Formula  Space group  System  Functional  Remark  Result
zinc-blende gallium antimonide  F4̄3m, No. 216  Si(Sb)–V(Sb) complex  r²SCAN  Si_Sb–v_Sb can rearrange into a lower defect; v_Sb can rearrange into a lower defect  binding energy of the complex ((Si(Sb)-V(Sb))[0] formed from Si(Sb)[-1] + V(Sb)[+1], isolated defects minus complex) 0.31 eV
MoCe₄O₁₀  R3̄m, No. 166  -  r²SCAN+U  -  electron occupation of the 5d subshell per cerium atom 1.3; mean energy of the filled cerium 5d states measured from the valence band edge -3.99 eV; electron occupation of the 4f subshell per cerium atom 0.8; mean energy of the filled cerium 4f states measured from the valence band edge -2.35 eV; electron occupation of the 4d subshell per molybdenum atom 3.7; mean energy of the filled molybdenum 4d states measured from the valence band edge -3.21 eV
Al₃ZnLa₆  P2₁/m, No. 11  -  r²SCAN  metallic, and in good metals electrons carry most of the heat  B/G ratio 2.60; speed of sound (longitudinal) 3.23 km/s; transverse wave speed c_T 1.63 km/s; average elastic wave velocity v_m 1.82 km/s; Θ_D 177 K; κ_L,min 0.38 W/mK
Fr4PoSe  P4/mmm  -  r²SCAN+rVV10  -  mean Bader atomic volume of francium 47.9 Å³; mean Bader atomic volume of polonium 68.3 Å³; mean Bader atomic volume of selenium 52.1 Å³